Computed values

According to r²SCAN, Cs₂LiAuO₂ in Fmmm has a magnetic moment per formula unit of 0.00 μB. According to r²SCAN+U, Na₃Fe₅O₁₂ in I4₁/acd has a magnetic moment per formula unit of 3.0 μB. According to r²SCAN, CeAgCuGe₂ in I4̄m2 (remark: another spin order may be lower) has a magnetic moment per formula unit of 0.94 μB. At the vdW-DF-cx level, Mn₂Ni₃Ag in P4/mmm (remark: another spin order may be lower) shows a magnetic moment per formula unit of 8.53 μB. At the GGA-PBEsol level, Ti₂GeSi₃ in C222₁ shows a magnetic moment per formula unit of 0.00 μB. According to r²SCAN, RbZr₄O₂N₃ in P3̄m1 has a magnetic moment per formula unit of 0.00 μB. According to HSE06+D3, RbSbO2 in P21/m has a magnetic moment per formula unit of 0.00 μB. At the r²SCAN level, ScRu₂B₂ in I4/mmm shows a magnetic moment per formula unit of 0.00 μB. According to r²SCAN, PdAu in I4₁/amd has a magnetic moment per formula unit of 0.00 μB. At the r²SCAN level, ErCo2B2 in I4/mmm (remark: 4f moments left out) shows a magnetic moment per formula unit of 0.00 μB. According to PBE+U, Li₂CrO₃ in C2/c (remark: other calculations of this phase find no net moment) has a magnetic moment per formula unit of 2.00 μB. According to GGA-PBEsol, Ni₃CoPt₂ in Pm has a magnetic moment per formula unit of 4.43 μB.